First-principles data

formula, symmetry, case, method, remark, result
Cu2 Hf1 Se3, #12, "N on the Se site, 4i Wyckoff site with reduced coordinates (0.08, 0, 0.83)", r2SCAN with HSE06 band edges, -, transition level above valence band (0/-1) 0.04 eV; transition level below conduction band (0/-1) 1.23 eV
Ba1 Be2 O7 Si2, #31, K on the Ba site, r2SCAN with HSE06 band edges, further charges may be stable, transition level above valence band (0/-1) 1.62 eV; transition level below conduction band (0/-1) 6.01 eV
ferroelectric orthorhombic HfO2, -, Ta on the Hf site adjacent to Zr on the Hf site, DFT-r2SCAN, -, transition level above valence band (+1/0) 3.95 eV; transition level above valence band (0/-1) 4.29 eV; transition level above valence band (-1/-3) 4.45 eV
HfZrO4, Pc, "Zr vacancy, an ordered alloy", PBE0, the host may rearrange around v_Zr(-1); v_Zr can rearrange into a lower defect, transition level above valence band (-1/-2) 2.23 eV